First-principles data

Calculations on Sc6PtAl2 (space group P-62m) with DFT-PBEsol yield a formation enthalpy of -0.51 eV/atom.
Calculations on YNi3Co4O12 (space group Im-3) with r2SCAN+U yield an avg. Bader vol. (Y) of 11.3 Å^3, an avg. Bader vol. (Ni) of 8.3 Å^3, an avg. Bader vol. (Co) of 6.9 Å^3 and an avg. Bader vol. (O) of 9.7 Å^3.
Calculations on ScTa4Ge3 (space group I4/mcm) with a learned potential, on a structure that the potential relaxed and DFT didn't yield an equilibrium volume V_0 from ML force field relaxation only (no DFT relaxation) of 16.71 A^3/atom, an energy of formation ΔE_f from a machine-learned interatomic potential at the geometry optimized with that potential rather than DFT of -0.476 eV/atom and a ML-potential decomposition energy (negative if stable, structure relaxed by the potential and not by DFT) of 79 meV per atom.
With DFT-r2SCAN, we obtain for CaHf(BO3)2 (space group R-3) (T/K = 600) a phonon thermal conductivity in the a direction inside one 100 nm grain of 3.2 W/m·K, a lattice contribution to the thermal conductivity along b within one grain of size 100 nm of 3.2 W/m·K and an intragranular κ_lat along the c axis (grain size 100 nm) of 1.7 W/m·K.
With r2SCAN + SOC, we obtain for electrons in Zn2Sn2Sb3As (space group C2) (remark: The undoped crystal's own electrons and holes change the coefficient by 10 μV/K or more up to 10¹⁸ per cm³ at 300 K, up to 10¹⁹ at 600 K and up to 10¹⁹ at 900 K, and the second set's often at heavier doping and lower temperature too. Those values hang on the gap, and on giving electrons and holes the same relaxation time. r2SCAN usually makes a gap too narrow. HSE06 gives these bands a gap of 0.35 eV) a maximum S²σ/τ at 300 K for abs(S) ≥ 100 μV/K of 3.7 ×10¹⁰ W/(m K² s) and a maximum S²σ/τ at 600 K for abs(S) ≥ 100 μV/K of 14 ×10¹⁰ W/(m K² s).
With r2SCAN+rVV10, we obtain for KNa3Ag2Sb2 (space group Pm) an energy above the hull (EAH) of 20 meV per atom, a cohesive energy of 2.45 eV/atom, a density of 4.24 g/cm³ and a formation energy per atom including spin-orbit coupling of -0.416 eV/atom.
With DFT-HSE06, we obtain for NaCa2PrF8 (space group I4/mmm) (remark: 4f levels left out) a calculated E_g^dir of 9.24 eV.
With DFT-r2SCAN, we obtain for Y2FeAl4Ge2 (space group I4/mmm) (remark: metallic, and in good metals electrons carry most of the heat) a bulk modulus divided by modulus of rigidity of 1.41, a longitudinal acoustic velocity of 6.08 km s⁻¹, a shear wave velocity of 3.67 km s⁻¹, an average sound velocity of 4.06 km s⁻¹, a θ_Debye of 456 K and a κ_min of 1.1 W/m·K.
With r2SCAN+U+rVV10, we obtain for CsVI3 (space group P63/mmc) a mean atomic spin moment of vanadium including its induced spin density of 3 Bohr magnetons.
Calculations on Sr5BiS2F9 (space group P4mm) with HSE06 with spin-orbit coupling yield a conduction-band-edge spin splitting calculated with HSE06 of 109 meV, a linear-in-k spin-splitting parameter of the conduction band edge from HSE06 of 2.04 eV Å, a HSE06 Rashba fraction of the CBM spin texture of 23 %, a fraction of the CBM spin texture along a single axis (HSE06) of 92 %, a HSE06-calculated overall uniaxial share of spin polarisation at the conduction band edge of 50 % and a HSE06 VBM valley splitting of 0.000 meV.
Calculations on TiMoFe4 (space group F-43m) with DFT-r2SCAN yield a titanium site moment of -0.42 Bohr magnetons, a molybdenum site moment of 0.25 Bohr magnetons and an iron site moment of 2.55 Bohr magnetons.
Calculations on amorphous SbTe (atomic ratio Sb:Te = 28:72) with r2SCAN with HSE06's shift (remark: a learned potential made the glass) yield a refractive index at 1550 nm of 5.007.